DFT results

Compound & Symmetry & Functional & Remark & Result \\
\hline
CoB & Pnma & DFT-r2SCAN & - & unit cell volume (Z = 4) 60.48 Å³ \\
trigonal KTmSnCl6 & P312 & r2SCAN+rVV10 & - & unit cell volume (Z = 1) 278.1 Å³; volume per atom 30.90 Å³ \\
trigonal GaAl2PAs2 & P3m1 & GFN1-xTB (tight binding) & - & unit cell volume 132.9 Å³; number of formula units Z 1 \\
cubic ZnTaN2 & Fd-3m & DFT-r2SCAN & - & unit cell volume (64 atoms) 671.4 Å³ \\
tetragonal GaAl2Sb3 & I-4m2 & DFT-PBE & - & unit cell volume 360.2 Å³; number of atoms in the cell 12 \\
tetragonal Mg2ZrCu & I4/mmm & r2SCAN-L & - & unit cell volume (Z = 4) 303.5 Å³ \\
cubic cuprous hexafluoroantimonate & Fm-3m & DFT-PBEsol & - & unit cell volume 519.7 Å³; number of formula units Z 4 \\
monoclinic Cs2BaNb2O7 & C2/m & DFT-r2SCAN & - & unit cell volume (Z = 2) 400.8 Å³ \\
monoclinic Ba2CoMnO6 & C2/m & r2SCAN+U & - & unit cell volume 270.8 Å³; number of atoms in the cell 20 \\
hexagonal tripotassium arsenide & P6_3/mmc & HSE06+D3 & - & unit cell volume 273.7 Å³; number of atoms in the cell 8 \\
spinel cadmium orthosilicate & - & DFT-r2SCAN & - & unit cell volume (56 atoms) 656.9 Å³ \\
Ag2RhAu & Cmmm & DFT-HSE06 & doubtful & unit cell volume (8 atoms) 134.0 Å³ \\